Computed values

Formula & Space group & Theory & Remark & Result \\
\hline
HfNi₂Si₂ & #139 & DFT-r2SCAN & - & unit-cell volume (Z = 2) 133.1 Å³; volume per atom 13.31 Å³ \\
LaSbTe & P4/nmm & PET-OMAD-S (machine-learned potential) & - & unit-cell volume (6 atoms) 186.0 Å³ \\
BaMgAg₂Au₃ & #5 & HSE12s & - & unit-cell volume (Z = 2) 306.1 Å³ \\
body-centered cubic niobium & - & DFT-PBEsol & - & unit-cell volume 34.88 Å³; number of atoms in the cell 2 \\
Cs₂NaLuH₆ & #225 & DFT-PBE & - & unit-cell volume (40 atoms) 781.2 Å³; volume per atom 19.53 Å³ \\
Heusler Co₂MnGa & - & DFT-PBE & - & unit-cell volume (16 atoms) 186.7 Å³; volume per atom 11.67 Å³ \\
Nb₂Ta₃ & #12 & mBEEF & - & unit-cell volume 173.9 Å³; number of formula units Z 2 \\
MoIr & #123 & DFT-PBEsol & - & unit-cell volume (2 atoms) 29.09 Å³; volume per atom 14.54 Å³ \\
SrPb₃Se₄ & #221 & DFT-PBEsol & - & unit-cell volume 230.1 Å³; number of formula units Z 1 \\
A15 Nb₃Ga & - & WC & - & unit-cell volume (Z = 2) 135.0 Å³; volume per atom 16.88 Å³ \\
Al6P4SbAs & Cm & PET-MAD-S 1.6 (machine-learned potential) & - & unit-cell volume (24 atoms) 534.1 Å³ \\
Sn₃PbSi₂ & #44 & DFT-PBEsol & - & unit-cell volume (12 atoms) 364.1 Å³ \\
Pd₃PbBiS₂ & #166 & DFT-r2SCAN & - & unit-cell volume (hexagonal axes, 21 atoms) 447.7 Å³ \\
ZnPt(CN)4 & P42/mcm & DFT-r2SCAN & - & unit-cell volume 385.4 Å³; number of formula units Z 2 \\
W₄CoSi & #125 & DFT-r2SCAN & - & unit-cell volume 170.8 Å³; number of formula units Z 2; volume per atom 14.23 Å³ \\
Ni15Ti4O24 & P-3m1 & r2SCAN+U & - & unit-cell volume 433.9 Å³; number of atoms in the cell 43 \\
KBa₃ & #225 & optB88-vdW & - & unit-cell volume (Z = 4) 1029 Å³; volume per atom 64.33 Å³ \\
Hf₁₂Sn₃OsO₃₂ & #5 & DFT-r2SCAN & - & unit-cell volume (Z = 2) 1164 Å³ \\
Ir₂Co₃ & #139 & DFT-r2SCAN & doubtful & unit-cell volume (10 atoms) 123.1 Å³; volume per atom 12.31 Å³ \\
AuSnSb₂ & #65 & DFT-r2SCAN & - & unit-cell volume (Z = 2) 206.3 Å³ \\
PdAl12 & Cmmm & DFT-r2SCAN & - & unit-cell volume (26 atoms) 424.1 Å³; volume per atom 16.31 Å³ \\
AlSnTaO₆ & #149 & r2SCAN+rVV10 & - & unit-cell volume (Z = 1) 94.59 Å³ \\
InGa₅BP₇ & #160 & PET-OMAD-S (machine-learned potential) & - & unit-cell volume (hexagonal axes, Z = 3) 820.4 Å³ \\
NdReOsB₂ & #43 & DFT-r2SCAN & - & unit-cell volume (Z = 8) 610.4 Å³ \\